{"formula": "Ba2W3O10", "sg": "C2/m", "xc": "r2SCAN+U", "elastic constant (C44) [GPa]": 63.2, "elastic constant (C55) [GPa]": 56.2, "elastic constant (C66) [GPa]": 78.3, "elastic constant (C15) [GPa]": 8.7, "elastic constant (C25) [GPa]": 1.4, "elastic constant (C35) [GPa]": 14.4}
{"formula": "GeO", "sg": "Pmn21", "xc": "r2SCAN+rVV10 and r2SCAN", "elastic constant (C11) [GPa]": 161, "elastic constant (C12) [GPa]": 9.6, "elastic constant (C13) [GPa]": 54.2, "elastic constant (C22) [GPa]": 32.0, "elastic constant (C23) [GPa]": 5.5, "elastic constant (C33) [GPa]": 105}
{"formula": "Fe23O25", "sg": "P-1", "xc": "r2SCAN+U", "elastic constant (C24) [GPa]": 14.8, "elastic constant (C25) [GPa]": -0.9, "elastic constant (C26) [GPa]": 10.3, "elastic constant (C34) [GPa]": -1.1, "elastic constant (C35) [GPa]": -3.3, "elastic constant (C36) [GPa]": 7.9}
{"formula": "RbCaCuH4", "sg": "P21/m", "xc": "r2SCAN", "elastic constant (C46) [GPa]": -0.2}
{"formula": "CoNi7Si8", "sg": "P-1", "xc": "r2SCAN", "elastic constant (C44) [GPa]": 138, "elastic constant (C55) [GPa]": 134, "elastic constant (C66) [GPa]": 97.1, "elastic constant (C14) [GPa]": 0.1, "elastic constant (C15) [GPa]": -0.3, "elastic constant (C16) [GPa]": 16.8}
{"formula": "La2PdAg2", "sg": "Amm2", "xc": "r2SCAN", "elastic constant (C44) [GPa]": 9.9, "elastic constant (C55) [GPa]": 11.3, "elastic constant (C66) [GPa]": 30.3}
{"formula": "BaNiB2O5", "sg": "P1", "xc": "r2SCAN+U", "elastic constant (C44) [GPa]": 42.9, "elastic constant (C55) [GPa]": 27.7, "elastic constant (C66) [GPa]": 21.6, "elastic constant (C14) [GPa]": 11.9, "elastic constant (C15) [GPa]": -8.0, "elastic constant (C16) [GPa]": -1.6}
{"formula": "Sr2LaAl2Sb4", "sg": "C2/m", "xc": "r2SCAN+rVV10", "elastic constant (C46) [GPa]": -7.4}
{"formula": "Co2PdP", "sg": "Cmcm", "xc": "r2SCAN", "elastic constant (C11) [GPa]": 269, "elastic constant (C12) [GPa]": 130, "elastic constant (C13) [GPa]": 178, "elastic constant (C22) [GPa]": 253, "elastic constant (C23) [GPa]": 172, "elastic constant (C33) [GPa]": 302}
{"formula": "LaCo2In5", "sg": "Immm", "xc": "r2SCAN", "elastic constant (C44) [GPa]": 28.2, "elastic constant (C55) [GPa]": 36.8, "elastic constant (C66) [GPa]": 51.5}
{"formula": "Mg5MoRh6", "sg": "Immm", "xc": "r2SCAN", "elastic constant (C44) [GPa]": 84.7, "elastic constant (C55) [GPa]": 61.0, "elastic constant (C66) [GPa]": 80.2}
{"formula": "CuTi3S6", "sg": "R-3", "xc": "r2SCAN", "elastic constant (C15) [GPa]": 7.7}
{"formula": "Na3PtH4", "sg": "Cmcm", "xc": "r2SCAN", "elastic constant (C11) [GPa]": 47.3, "elastic constant (C12) [GPa]": 16.5, "elastic constant (C13) [GPa]": 13.9, "elastic constant (C22) [GPa]": 53.2, "elastic constant (C23) [GPa]": 6.2, "elastic constant (C33) [GPa]": 59.5}
{"formula": "RhCu2Al4", "sg": "Cmmm", "xc": "r2SCAN", "elastic constant (C44) [GPa]": 95.6, "elastic constant (C55) [GPa]": 88.4, "elastic constant (C66) [GPa]": 114}
{"formula": "BaThTe4", "sg": "C2/m", "xc": "r2SCAN+rVV10", "elastic constant (C11) [GPa]": 66.5, "elastic constant (C12) [GPa]": 17.0, "elastic constant (C13) [GPa]": 25.9, "elastic constant (C22) [GPa]": 109, "elastic constant (C23) [GPa]": 21.0, "elastic constant (C33) [GPa]": 68.5}
{"formula": "TaRhPd", "sg": "Cmcm", "xc": "r2SCAN", "elastic constant (C44) [GPa]": 37.8, "elastic constant (C55) [GPa]": 131, "elastic constant (C66) [GPa]": 113}